Simulation summary

Crystal & Space group & Functional & Remark & Result \\
\hline
AuCu₅ & P2/m & N12 & - & cell volume V (Z = 1) 75.66 Å³; volume per atom 12.61 Å³ \\
AuGaO2 & R3m & rev-vdW-DF2 & - & cell volume V (hexagonal axes, 12 atoms) 162.8 Å³ \\
AlIn₃P₃As & Cm & DFT-HSE06 & - & cell volume 398.0 Å³; number of formula units Z 2; volume per atom 24.87 Å³ \\
CrB2O6 & I-42m & DFT-r2SCAN & - & volume of the unit cell 523.8 Å³; number of formula units Z 4 \\
GaCuAsCl & I2₁2₁2₁ & MACE-MPA-0 (machine-learned potential) & doubtful: it relaxed to a cell whose proportions differ from the given one's by over 8% & cell volume (16 atoms) 372.1 Å³ \\
Al₃GaIn₂P₆ & P-4m2 & PET-OMat-S (machine-learned potential) & - & unit-cell volume (12 atoms) 270.8 Å³ \\
V₃Ta₄C₇ & R-3m & PET-MAD-S 1.6 (machine-learned potential) & - & conventional cell volume (hexagonal axes) 428.5 Å³; number of formula units Z 3 \\
In6N5P & P31m & PET-MAD-S 1.6+D3(BJ) (machine-learned potential) & - & unit cell volume (Z = 1) 201.0 Å³ \\
Mn₂SeTe & P3m1 & MACE-MPA-0 (machine-learned potential) & not the ground state & unit cell volume 118.6 Å³; number of formula units Z 1; volume per atom 29.65 Å³ \\
GaGe2Te & P-3m1 & DFT-r2SCAN & - & unit-cell volume 217.6 Å³; number of atoms in the cell 8; volume per atom 27.20 Å³ \\
TiTaN₂ & Imm2 & DFT-r2SCAN & - & conventional cell volume 82.40 Å³; number of formula units Z 2 \\
ordered Ta₀.₅Nb₀.₅Pd₃ & P-6m2 & DFT-r2SCAN & - & volume of the conventional unit cell 122.1 Å³; number of atoms in the cell 8 \\
GeSi3 & P2/m & PET-OMAD-S (machine-learned potential) & - & cell volume (8 atoms) 164.9 Å³ \\
TaPdF₆ & C2/m & rev-vdW-DF2 & - & volume of the unit cell (Z = 2) 242.8 Å³ \\
Mo₃WS₂Te₆ & Imm2 & rev-vdW-DF2 & - & unit cell volume 566.3 Å³; number of formula units Z 2 \\
CoPt₂Fe₉ & P4/mmm & DFT-PBE & - & cell volume V 150.9 Å³; number of formula units Z 1; volume per atom 12.58 Å³ \\